Simulation summary

In experiments on K2CsSb (Fm-3m), the band gap is 1.0 eV.
Q: What does G0W0 from r2SCAN give for cubic K2CsSb (start: r²SCAN)?
A: The least direct gap by G0W0 from r2SCAN is 2.23 eV and the excess of the least direct gap over the band gap by G0W0 from r2SCAN is 0.00 eV.